{"formula": "AgNpI6", "sg": "C2/m", "xc": "r²SCAN+rVV10", "calculated fundamental gap including spin–orbit effects [eV]": 0.00}
{"formula": "BaPd₄P₂", "sg": "Cmmm", "xc": "r2SCAN meta-GGA", "bulk elastic modulus [GPa]": 81}
{"formula": "(100)-oriented BaMg₂AgGa surface", "sg": "I4mm", "case": "9.3 Å film", "xc": "DFT (PBEsol)", "specific surface energy [J/m²]": 0.8}
{"formula": "Li5TiCl8", "sg": "Cmmm", "xc": "r²SCAN+U shifted to the HSE06 gap", "optical absorption edge at 1 μm⁻¹ (direct transitions only) [eV]": 4.55, "calculated energy difference ΔE (absorption onset minus band gap) [eV]": 1.63, "optical absorption edge at 10 μm⁻¹ (direct transitions only) [eV]": 4.66, "α at 589 nm (direct transitions only) [per μm]": 0.00, "maximum theoretical PV efficiency for a 0.5-micrometer-thick absorber (direct absorption only) [%]": 0.0}
{"formula": "4H-SiC", "sg": "P6₃mc", "case": "C–N defect pair (C(Si)–N(C))", "xc": "HSE06 hybrid DFT", "net spin magnetic moment ms at defect charge +1 [Bohr magnetons]": 0, "net spin magnetic moment ms at defect charge 0 [Bohr magnetons]": 1, "net spin magnetic moment ms at defect charge -1 [Bohr magnetons]": 0}
{"formula": "NaMgBN2", "sg": "I-4m2", "case": "-1.5% uniaxial strain along [001]", "xc": "HSE06+BSE", "lowest direct exciton binding energy [eV]": 1.168, "energy of the first bright exciton [eV]": 3.389, "n at 589 nm including e–h interaction": 1.894}
{"formula": "Sr₃Zn₂Ge₄", "sg": "C2/m", "xc": "r2SCAN meta-GGA", "Tc assuming an effective Coulomb repulsion μ* of 0.10 [K]": 0.33, "Tc assuming an effective Coulomb repulsion μ* of 0.16 [K]": 0.00}
{"formula": "Hf₂TaC₂", "sg": "C2/c", "xc": "r2SCAN meta-GGA", "volume-normalised absorption cross-section of a small spherical particle in water over 400–700 nm [μm²/μm³]": 15, "volume-normalised absorption cross-section of a small spherical particle in water over 700–1350 nm [μm²/μm³]": 7.0}
{"formula": "P213 PtAl(100) on I-42d AgInS2(110)", "xc": "r²SCAN+rVV10", "remark": "this method failed a lab check: work of separation", "interfacial work of separation [J/m²]": 1.30}
{"formula": "V₄GeSn₃", "sg": "P4̄3m", "xc": "r2SCAN meta-GGA", "remark": "not the ground state; doubtful: the result may have an error that comes from the set-up or the analysis", "lowest optical phonon frequency at Γ (imaginary shown as negative) [cm-1]": -278.8}
{"formula": "Zr₂NbAl₂", "sg": "P4/mbm", "xc": "r2SCAN meta-GGA", "Bader partial charge averaged over Zr sites [e]": 1.12, "Bader partial charge averaged over Nb sites [e]": -0.09, "Bader partial charge averaged over Al sites [e]": -1.08}
{"formula": "Sc2Mg2AgAu2Zn", "sg": "P-4m2", "case": "(001) surface, ending in half a plane of AgAu over ScMg", "xc": "r2SCAN meta-GGA", "mean in-plane tensile surface stress [N/m]": 1.2}
{"formula": "RuPt₂Ni₂Co₅", "sg": "P4mm", "xc": "PET-OMat-S (machine-learned potential)", "elastic stiffness coefficient c11 [GPa]": 123.9, "elastic stiffness coefficient c12 [GPa]": 245.2, "elastic stiffness coefficient c13 [GPa]": 162.7, "elastic stiffness coefficient c33 [GPa]": 221.6, "elastic stiffness coefficient c44 [GPa]": 122.7}
{"formula": "Cs3MnH6", "sg": "Fm-3m", "xc": "r2SCAN meta-GGA", "D(EF) [per eV per atom]": 0.22}
{"formula": "CsAuCmTe3", "sg": "Cmcm", "xc": "r²SCAN+rVV10", "net magnetic moment [μB per formula unit]": 0.00}
{"formula": "Ta₆Cr₂MoCo₃", "sg": "Immm", "xc": "DFT (PBEsol)", "bulk elastic modulus [GPa]": 237}
{"formula": "SiS₃", "sg": "P1̄", "xc": "r²SCAN+rVV10", "E_f [eV/atom]": -0.6}
{"formula": "wakefieldite (YVO₄)", "case": "Lu at the Y position (Lu(Y)), 1 in 6", "xc": "PET-OMAD-S (machine-learned potential)", "substitution energy [eV]": 2.7}
{"formula": "FeCuO₃", "sg": "R3̄", "xc": "TASK", "maximum site-projected spin moment [Bohr magnetons]": 3.092}
{"formula": "Y2RhCu", "sg": "P21/m", "xc": "r2SCAN meta-GGA", "Bader partial charge averaged over Y sites [e]": 1.57, "Bader partial charge averaged over Rh sites [e]": -1.99, "Bader partial charge averaged over Cu sites [e]": -1.15}
{"formula": "In₂O₃–SiO₂ glass (73.9 mol% In₂O₃, 26.1 mol% SiO₂)", "xc": "r²SCAN+rVV10", "remark": "a learned potential made the glass", "Cahill-Watson-Pohl minimum thermal conductivity at room temperature [W/m·K]": 0.90, "Cahill–Pohl κ_min(T → ∞) [W/m·K]": 1.0, "compressional wave velocity [km/s]": 5.02, "transverse sound velocity vt [km/s]": 2.52}
{"formula": "CaCdOS", "sg": "P6₃mc", "xc": "SG4", "εs": 11}
{"formula": "Ba₄Cu₂O₇", "sg": "C2/m", "xc": "r²SCAN+U", "bulk elastic modulus [GPa]": 65}
{"formula": "Rb₂RhF₆", "sg": "P3̄m1", "xc": "r²SCAN+D3(BJ)", "remark": "doubtful: it includes the strain energy of another functional's geometry", "E_f [eV/atom]": -2.5}
{"formula": "Cr₂AlC MAX phase", "sg": "P6₃/mmc", "case": "dilute-limit Ti incorporation", "xc": "r2SCAN meta-GGA", "remark": "it replaces Cr; with a chemical potential of -0.06 eV for the replaced atom", "enthalpy of solution from the pure element [eV]": -1.07}
{"formula": "Zr4NSe5", "sg": "C2/m", "xc": "r2SCAN meta-GGA", "D(EF) [per eV per atom]": 0.31}
{"formula": "Sc₃AuC", "sg": "Imma", "xc": "r2SCAN meta-GGA", "shortest Sc–C bond length [Å]": 2.26, "shortest Sc–Au bond length [Å]": 2.75}
{"formula": "Sc₂InAl₅", "sg": "Amm2", "xc": "r2SCAN meta-GGA", "bandwidth of hyperbolic dispersion [eV]": 0.00, "mean interband ε″ (800–2500 nm)": 40}
{"formula": "C13H16F3NO", "sg": "P-1", "xc": "r²SCAN+rVV10", "V/N [Å^3/atom]": 9}
{"formula": "Fe₂VSe₄", "sg": "Cm", "xc": "r2SCAN meta-GGA", "V/N [Å^3/atom]": 19}
{"formula": "A-site-ordered spinel LiInCr₄S₈", "xc": "r2SCAN meta-GGA", "hull distance [meV per atom]": 0.0, "cohesive energy of the solid [eV/atom]": 4.07, "crystal density [g/cc]": 3.68}
{"formula": "C₉H₇N₃O", "sg": "C2/c", "xc": "r²SCAN+rVV10", "electron effective mass along the a axis [m_e]": 2.1, "electron effective mass me* along the b direction [m_e]": 12, "effective electron mass along c* [m_e]": 13}